compound & symmetry & functional & result \\
\hline
Mn$_4$Si$_5$O$_{15}$ & P$\bar{1}$, No. 2 & r2SCAN+U shifted to the HSE06 gap & calculated onset–gap separation (E$_{onset}$ − E$_{gap}$) 0.19 eV; photon energy at which the direct absorption coefficient reaches 10 μm⁻¹ 5.03 eV; absorption coefficient at 589 nm from direct transitions 0.00 per μm; maximum theoretical PV efficiency for a 0.5-micrometer-thick absorber (direct absorption only) 7.2 % \\
erbium sesquisulfide (Er$_2$S$_3$) & P2$_1$/m, No. 11 & DFT-r2SCAN & elastic constant C$_{11}$ 136 GPa; elastic constant C$_{12}$ 38.1 GPa; elastic constant C$_{13}$ 62.9 GPa; elastic constant C$_{22}$ 141 GPa; elastic constant C$_{23}$ 49.9 GPa; elastic constant C$_{33}$ 147 GPa \\
Ca$_3$PN & Pm$\bar{3}$m, No. 221 & HSE06 + SOC & intrinsic conductivity per unit relaxation time (σ/τ) at T = 900 K 0.00030 ×10¹⁸ per Ω m s \\
Au$_2$RuO$_6$ & P$\bar{1}$, No. 2 & r2SCAN+U & formation enthalpy -0.30 eV atom⁻¹ \\